Simulation summary

- Mg3IrIn3 (P63/mmc): r²SCAN calculated band gap 0.00 eV
- CrNb$_{5}$ (Cmmm): HSE06 calculated band gap 0.00 eV
- Sc$_{6}$Ge$_{2}$PTe$_{3}$ (C2/m): r²SCAN calculated band gap 0.00 eV
- Au$_{3}$Ag$_{2}$F$_{6}$ (R$\bar{3}$c): HSE06 calculated band gap 0.00 eV